DFT (r2SCAN) gives LiMgSn2Ta3WO16 (No. 1) a volume of the conventional unit cell of 275.5 Å³ and a number of atoms in the cell of 24. hybrid DFT (HSE06) gives Mg3Al4O9 (No. 2) a volume of the conventional unit cell of 599.0 Å³, a number of atoms in the cell of 64 and a volume per atom of 9.360 Å³. DFT (PBEsol) gives AgAuHg2S2 (No. 2) a volume of the conventional unit cell (6 atoms) of 137.3 Å³ and a volume per atom of 22.88 Å³. DFT (r2SCAN) predicts that CoCu5Al4 (C2/m) has a volume of the conventional unit cell of 267.7 Å³ and a number of formula units Z of 2. vdW-DF-cx predicts that RhSCl (No. 186) has a volume of the conventional unit cell of 114.8 Å³ and a number of formula units Z of 2. WC gives CsRb2Au3Sb2 (No. 166) a volume of the conventional unit cell (hexagonal axes, Z = 3) of 790.2 Å³ and a volume per atom of 32.93 Å³. DFT (r2SCAN) predicts that hexagonal niobium diboride has a volume of the conventional unit cell (3 atoms) of 27.68 Å³. PET-OMat-S (machine-learned potential) predicts that MoMnGaC (No. 164) has a volume of the conventional unit cell (8 atoms) of 98.41 Å³. DFT (PBEsol) gives In4BAs3Sb2 (Cm) a volume of the conventional unit cell (Z = 2) of 538.7 Å³ and a volume per atom of 26.93 Å³. HSEsol predicts that Cu16Al15SbSe16S16 (No. 5) has a volume of the conventional unit cell of 2545 Å³ and a number of formula units Z of 2. r2SCAN+D3(BJ) gives Hf2TaSe4Te2 (No. 12) a volume of the conventional unit cell of 471.9 Å³, a number of formula units Z of 2 and a volume per atom of 26.22 Å³. PET-OMat-S (machine-learned potential) gives Ru2NiAgAl6 (Amm2) a volume of the conventional unit cell (Z = 2) of 283.0 Å³. hybrid DFT (HSE06) gives Mn2CoZn (No. 99) a volume of the conventional unit cell of 61.81 Å³ and a number of atoms in the cell of 4. DFT (r2SCAN) gives PdZn7 (No. 225) a volume of the conventional unit cell of 445.1 Å³ and a number of formula units Z of 4. DFT (r2SCAN) predicts that Y4HfN5 (No. 87) has a volume of the conventional unit cell (Z = 2) of 277.2 Å³ and a volume per atom of 13.86 Å³. MACE-MPA-0+D3(BJ) (machine-learned potential) gives ordered Mg0.125Cd0.375Zn0.5O (No. 156) a volume of the conventional unit cell of 218.5 Å³, a number of atoms in the cell of 16 and a volume per atom of 13.66 Å³. DFT (PBEsol) gives Zr2MoPd (No. 123) a volume of the conventional unit cell (Z = 1) of 71.96 Å³. PET-OMat-S (machine-learned potential) gives MnFePd6 (No. 123) a volume of the conventional unit cell of 119.0 Å³, a number of atoms in the cell of 8 and a volume per atom of 14.87 Å³. DFT (r2SCAN) predicts that K3Na4Hg4 (Immm) has a volume of the conventional unit cell (22 atoms) of 766.3 Å³ and a volume per atom of 34.83 Å³. DFT (r2SCAN) predicts that fcc tantalum has a volume of the conventional unit cell of 74.76 Å³, a number of atoms in the cell of 4 and a volume per atom of 18.69 Å³. EAM (force field) gives Ta2FeCoNi4 (No. 65) a volume of the conventional unit cell (16 atoms) of 191.8 Å³. r2SCAN+rVV10 gives Sc2MoAl5 (I4mm) a volume of the conventional unit cell of 270.9 Å³ and a number of formula units Z of 2. DFT (r2SCAN) predicts that Sn2Pb3Si3 (No. 35) has a volume of the conventional unit cell of 495.4 Å³ and a number of formula units Z of 2. hybrid DFT (HSE06) gives KDyS2 (R-3m) a volume of the conventional unit cell (hexagonal axes) of 310.4 Å³, a number of atoms in the cell of 12 and a volume per atom of 25.87 Å³. PBE+D3(BJ) gives W3MoSe4Te4 (No. 8) a volume of the conventional unit cell of 526.8 Å³ and a number of formula units Z of 2. r2SCAN+rVV10 gives silver indium selenide (No. 65) a volume of the conventional unit cell of 467.8 Å³, a number of formula units Z of 4 and a volume per atom of 29.24 Å³. HISS gives Li2CdSn (F-43m) a volume of the conventional unit cell (Z = 4) of 308.1 Å³. SevenNet-l3i5 (machine-learned potential) predicts that NaLaTi2O6 (R3) has a volume of the conventional unit cell (hexagonal axes, 30 atoms) of 357.1 Å³ and a volume per atom of 11.90 Å³. DFT (r2SCAN) gives HfCu3 (Pmmn) a volume of the conventional unit cell of 111.0 Å³, a number of atoms in the cell of 8 and a volume per atom of 13.87 Å³. MACE-MPA-0 (machine-learned potential) predicts that SrPbTi2O6 (No. 25) has a volume of the conventional unit cell (Z = 1) of 140.6 Å³ and a volume per atom of 14.06 Å³. rev-vdW-DF2 predicts that AlBN2 (No. 160) has a volume of the conventional unit cell (hexagonal axes) of 99.94 Å³ and a number of atoms in the cell of 12. DFT (LDA) gives GaSbSe2Te (No. 160) a volume of the conventional unit cell (hexagonal axes, Z = 3) of 365.8 Å³.